Within revTPSS, Zr2Fe2Al (Immm) is found to have an average DOS within approximately ±0.2 eV of the Fermi level of 0.725 states/eV per atom. Within DFT-PBEsol, Ru3PtNiAl5 (P4mm) is found to have an average DOS within approximately ±0.2 eV of the Fermi level of 0.434 states/eV per atom. A (10-10) thin film of Mg3Sc3Pd2Au (slab thickness of about 12 Å, indexed in the ordered cell, Mg atoms nearest the surface replaced with In) was studied in optB86b-vdW, where its average DOS within approximately ±0.2 eV of the Fermi level equals 0.825 states/eV per atom. Within DFT (LDA), Nb3W2 (C2/m) is found to have an average DOS within approximately ±0.2 eV of the Fermi level of 0.750 states/eV per atom. Within PBEsol+SOC, WTiSi3C5 (P3m1) (uniaxially strained by -1.6% along [11-20]) (remark: doubtful: the cells may differ in a second way, such as a distortion that only some of them made, so their differences needn't come from the stated change) is found to have an average DOS within approximately ±0.2 eV of the Fermi level of 0.253 states/eV per atom. MoCoRh5Ge (Pmmm) was studied in DFT (r2SCAN), where its average DOS within approximately ±0.2 eV of the Fermi level equals 0.654 states/eV per atom. Pt4GeS4Se (R3m) was studied in DFT (LDA), where its average DOS within approximately ±0.2 eV of the Fermi level equals 0.501 states/eV per atom. Within DFT (r2SCAN), ZrNi2Cu (I4/mmm) is found to have an average DOS within approximately ±0.2 eV of the Fermi level of 0.404 states/eV per atom and a ⟨vF⟩ of 4.576 10⁵ m/s. Within r2SCAN+SOC, YRhIn2 (Cmcm) ((100) biaxial strain, ε = +1.6%) is found to have an average DOS within approximately ±0.2 eV of the Fermi level of 0.556 states/eV per atom, an E(ε) − E(0) of 2.945 meV/atom and a mean in-plane stress (negative in compression) of 1.166 GPa. Within hybrid DFT (HSE06), SrAg6As2 (P4/mmm) (at 3 GPa) is found to have an average DOS within approximately ±0.2 eV of the Fermi level of 0.227 states/eV per atom. Within DFT (r2SCAN), Hf2Ti2N3 (I4/mmm) is found to have an average DOS within approximately ±0.2 eV of the Fermi level of 0.549 states/eV per atom. Hf2SnS3Te3 (P3m1) was studied in hybrid DFT (HSE06), where its average DOS within approximately ±0.2 eV of the Fermi level equals 0.162 states/eV per atom. Within DFT (r2SCAN), ordered CaCuAs0.5Sb0.5 (P-6m2) is found to have an average DOS within approximately ±0.2 eV of the Fermi level of 0.132 states/eV per atom. SrAlB2O6 (R-3) (in the SrInB2O6 lattice) was studied in AM05, where its average DOS within approximately ±0.2 eV of the Fermi level equals 0.607 states/eV per atom. CuZnGe (F-43m) (in the AuZnGe lattice) was studied in DFT-PBEsol, where its average DOS within approximately ±0.2 eV of the Fermi level equals 0.360 states/eV per atom, its ⟨vF⟩ equals 10.17 10⁵ m/s, its polarization-averaged intraband plasma energy equals 7.393 eV and its direction-averaged ρλ equals 9.537 10⁻¹⁶ Ω m². La4Lu (R-3m) (pressurized to 2 GPa) was studied in optB88-vdW, where its average DOS within approximately ±0.2 eV of the Fermi level equals 1.498 states/eV per atom. Fe5Ir (C2/m) was studied in mBEEF, where its average DOS within approximately ±0.2 eV of the Fermi level equals 0.578 states/eV per atom, its spin polarisation in the vicinity of the Fermi level equals -9.69 % and its largest on-site spin moment equals 2.845 μ_B. Within rMS-RPBEl, TmCd3 (Pm-3m) is found to have an average DOS within approximately ±0.2 eV of the Fermi level of 2.132 states/eV per atom, a ⟨vF⟩ of 2.214 10⁵ m/s, a spin polarisation in the vicinity of the Fermi level of -71.37 % and a largest on-site spin moment of 1.352 μ_B. Within optB86b-vdW, VWAs2 (Pmc2_1) is found to have an average DOS within approximately ±0.2 eV of the Fermi level of 0.626 states/eV per atom. TiMoSSe3 (P3m1) (+1.6% biaxial strain in the (0001) plane) was studied in rVV10, where its average DOS within approximately ±0.2 eV of the Fermi level equals 0.459 states/eV per atom, its E(ε) − E(0) equals 6.103 meV/atom and its mean in-plane stress (negative in compression) equals 2.725 GPa. Within optPBE-vdW, PtNO2F6 (Cmmm) (pressurized to 3 GPa) is found to have an average DOS within approximately ±0.2 eV of the Fermi level of 0.675 states/eV per atom, a spin polarisation in the vicinity of the Fermi level of -69.14 % and a largest on-site spin moment of 0.445 μ_B. WNbMo6 (Amm2) was studied in TPSS, where its average DOS within approximately ±0.2 eV of the Fermi level equals 0.566 states/eV per atom. PdNiGe (P4/nmm) (uniaxial [001] strain of +1%, laterally clamped) was studied in r2SCAN+rVV10, where its average DOS within approximately ±0.2 eV of the Fermi level equals 0.164 states/eV per atom, its E(ε) − E(0) equals 1.314 meV/atom and its applied uniaxial stress (σ > 0 for tension) equals 3.046 GPa. Au6InSn (Cmmm) (+1.5% [100]/[010] shear strain) was studied in DFT (r2SCAN), where its average DOS within approximately ±0.2 eV of the Fermi level equals 0.346 states/eV per atom, its E(ε) − E(0) equals 0.210 meV/atom and its stress in shear equals 0.243 GPa.